Simulation summary

Task: estimate the DFT (r2SCAN) result for Mo2WV in P4/mmm, tetragonal.
Answer: mean net atomic charge of V from Bader analysis 0.77 e, mean net atomic charge of W from Bader analysis -0.27 e and mean net atomic charge of Mo from Bader analysis -0.25 e

Q: What does DFT (r2SCAN) give for Pd2SrP4 in Fddd, orthorhombic?
A: The E_form is -0.71 eV atom⁻¹.

Q: What does HSE06 + spin-orbit coupling give for In5AuS8 in F-43m, cubic?
A: The intrinsic S at 600 K is -345 μV K⁻¹ and the intrinsic S at 900 K is -227 μV K⁻¹.

Q: What does DFT (r2SCAN) give for Hf3Ca2O8 in C2/m, monoclinic (gap: HSE06, wavelength: 589, thickness: 500)?
A: The calculated Kane energy E_P of the lowest direct interband transition is 0.03 eV.

Q: What does DFT (r2SCAN) give for Ca2LiSi in Fm-3m, cubic?
A: The magnetic moment is 0.00 μ_B/atom.

Q: What does DFT (r2SCAN) give for Sn2Pd2ScYLi2 in P-4m2, tetragonal?
A: The distance to the convex hull is 6 meV/atom, the cohesive energy is 4.09 eV atom⁻¹, the D_calc is 6.88 g/cm3 and the formation energy per atom including spin-orbit coupling is -0.835 eV atom⁻¹.

Q: What does r2SCAN with HSE06 band edges give for N_O in kotoite (Mg3B2O6) (4g site at (0.25, 0.68, 0))?
A: The photoluminescence linewidth at room temperature for recombination of a conduction-band electron with the defect in charge state 0 is 0.91 eV.

Q: What does r2SCAN+rVV10 with HSE06 band edges give for a cubic CoGa (110)/tetragonal Pb2ZrTiO6 (110) [perovskite (100)] stack (remark: this method failed a lab check: a barrier's change between two metals on one substrate)?
A: The Schottky barrier to the valence band is 2.19 eV.